According to r2SCAN, cubic Ga16Ru7Hf6 in Fm-3m has an ε_2 at 0.5 eV excluding the intraband (Drude) term of 108, an ε_2 at 0.75 eV excluding the intraband (Drude) term of 80, an ε_2 at 1 eV excluding the intraband (Drude) term of 45, an ε_2 at 1.25 eV excluding the intraband (Drude) term of 33, an ε_2 at 1.5 eV excluding the intraband (Drude) term of 25 and an ε_2 at 2 eV excluding the intraband (Drude) term of 16.
At the r2SCAN level, monoclinic AuCoTh2 in P21/m shows an ε_2 at 0.5 eV excluding the intraband (Drude) term of 108, an ε_2 at 0.75 eV excluding the intraband (Drude) term of 60, an ε_2 at 1 eV excluding the intraband (Drude) term of 43, an ε_2 at 1.25 eV excluding the intraband (Drude) term of 33, an ε_2 at 1.5 eV excluding the intraband (Drude) term of 28 and an ε_2 at 2 eV excluding the intraband (Drude) term of 24.
According to r2SCAN, tetragonal GaPdNi2 in P4/mmm has an ε_2 at 3 eV excluding the intraband (Drude) term of 10 and an ε_2 at 5 eV excluding the intraband (Drude) term of 6.7.
According to r2SCAN, orthorhombic Sn2Zr5Si2 in Cmce has an ε_2 at 3 eV excluding the intraband (Drude) term of 14 and an ε_2 at 5 eV excluding the intraband (Drude) term of 9.9.
According to r2SCAN, monoclinic NiGeSe in P21/c has an ε_2 at 3 eV excluding the intraband (Drude) term of 19 and an ε_2 at 5 eV excluding the intraband (Drude) term of 8.2.
According to r2SCAN, DyNi2B2C in I4/mmm has an ε_2 at 0.5 eV excluding the intraband (Drude) term of 19, an ε_2 at 0.75 eV excluding the intraband (Drude) term of 25, an ε_2 at 1 eV excluding the intraband (Drude) term of 20, an ε_2 at 1.25 eV excluding the intraband (Drude) term of 16, an ε_2 at 1.5 eV excluding the intraband (Drude) term of 17 and an ε_2 at 2 eV excluding the intraband (Drude) term of 17.
At the r2SCAN level, rhombohedral Al4CuPd3 in R3 shows an ε_2 at 0.5 eV excluding the intraband (Drude) term of 10, an ε_2 at 0.75 eV excluding the intraband (Drude) term of 22, an ε_2 at 1 eV excluding the intraband (Drude) term of 32, an ε_2 at 1.25 eV excluding the intraband (Drude) term of 29, an ε_2 at 1.5 eV excluding the intraband (Drude) term of 25 and an ε_2 at 2 eV excluding the intraband (Drude) term of 16.
According to r2SCAN+rVV10, orthorhombic Bi2Ag2Ca in Cmcm has an ε_2 at 3 eV excluding the intraband (Drude) term of 14 and an ε_2 at 5 eV excluding the intraband (Drude) term of 4.8.
At the r2SCAN level, CaYAg6 in Pm-3 shows an ε_2 at 0.5 eV excluding the intraband (Drude) term of 29, an ε_2 at 0.75 eV excluding the intraband (Drude) term of 4.9, an ε_2 at 1 eV excluding the intraband (Drude) term of 2.4, an ε_2 at 1.25 eV excluding the intraband (Drude) term of 14, an ε_2 at 1.5 eV excluding the intraband (Drude) term of 30 and an ε_2 at 2 eV excluding the intraband (Drude) term of 28.
At the r2SCAN level, ZrPtCuSi2 in I-4m2 shows an ε_2 at 0.5 eV excluding the intraband (Drude) term of 35, an ε_2 at 0.75 eV excluding the intraband (Drude) term of 48, an ε_2 at 1 eV excluding the intraband (Drude) term of 31, an ε_2 at 1.25 eV excluding the intraband (Drude) term of 20, an ε_2 at 1.5 eV excluding the intraband (Drude) term of 18 and an ε_2 at 2 eV excluding the intraband (Drude) term of 22.
According to r2SCAN, tetragonal InPd6Y in P4/mmm has an ε_2 at 0.5 eV excluding the intraband (Drude) term of 35, an ε_2 at 0.75 eV excluding the intraband (Drude) term of 38, an ε_2 at 1 eV excluding the intraband (Drude) term of 27, an ε_2 at 1.25 eV excluding the intraband (Drude) term of 30, an ε_2 at 1.5 eV excluding the intraband (Drude) term of 23 and an ε_2 at 2 eV excluding the intraband (Drude) term of 25.
At the r2SCAN level, tetragonal PtNi8Si4B2 in I-42m shows an ε_2 at 3 eV excluding the intraband (Drude) term of 12 and an ε_2 at 5 eV excluding the intraband (Drude) term of 8.6.
According to r2SCAN, orthorhombic GaRhMg3 in Pmmn has an ε_2 at 3 eV excluding the intraband (Drude) term of 12 and an ε_2 at 5 eV excluding the intraband (Drude) term of 4.7.
At the r2SCAN level, monoclinic Zr2MgSe4 in P2/m shows an ε_2 at 3 eV excluding the intraband (Drude) term of 3.3 and an ε_2 at 5 eV excluding the intraband (Drude) term of 9.0.
According to r2SCAN, La3Y3MgS8 in R-3m has an ε_2 at 0.5 eV excluding the intraband (Drude) term of 3.7, an ε_2 at 0.75 eV excluding the intraband (Drude) term of 1.2, an ε_2 at 1 eV excluding the intraband (Drude) term of 0.74, an ε_2 at 1.25 eV excluding the intraband (Drude) term of 1.1, an ε_2 at 1.5 eV excluding the intraband (Drude) term of 2.2 and an ε_2 at 2 eV excluding the intraband (Drude) term of 1.6.
According to r2SCAN, hexagonal Cr4GeSiC2 in P-6m2 has an ε_2 at 3 eV excluding the intraband (Drude) term of 15 and an ε_2 at 5 eV excluding the intraband (Drude) term of 13.